Crystal & Space group & Theory & Result \\
\hline
Sr3SiS & Imma & DFT (r2SCAN) & conventional cell volume 685.7 Å³; number of formula units Z 4 \\
cubic Sc2AlGa & No. 225 & MS2 & unit-cell volume 301.5 Å³; number of atoms in the cell 16; volume per atom 18.85 Å³ \\